compound; functional; interface energy [J m⁻²]
BeTe(110)/V₃Si interface; DFT (r2SCAN); 1.37
Pd2Si on GaN(000-1); DFT (r2SCAN); 1.80
ScPd3 on InGaP2(001); DFT (r2SCAN); 0.02
GaN(0001)/V₂C interface; DFT (r2SCAN); 0.86